| crystal | space group | case | method | remark | result |
|---|---|---|---|---|---|
| glassy Co65B25Si10 | - | - | DFT (r2SCAN) | a learned potential made the glass; this method failed its lab check | phonon thermal conductivity at 300 K 0.87 W m⁻¹ K⁻¹ |
| YAuSi | P63/mmc | (10-12) surface, ending in AuSi over 2 Y | DFT (r2SCAN) | - | isotropic part of the surface stress tensor (positive for tension) 0.9 N/m |
| YZrGa4 | I-4m2 | pair: Y Zr | a learned potential | - | lowest two-atom swap energy from a machine-learned potential (MLIP-relaxed cells, no DFT relaxation) -0.05 eV; lowest alternative site-ordering energy with the crystal as zero, by MLIP on cells optimised with the MLIP and not DFT (smallest cells, or any cell when clearly below zero) -7 meV atom⁻¹ |
| wurtzite Ge0.5Si0.5 | - | - | HSE06+SOC | - | Sa (undoped, 600 K) -289 μV/K; Sa (undoped, 900 K) -246 μV/K; intrinsic Scc(600 K) -163 μV/K; intrinsic Scc(900 K) -117 μV/K |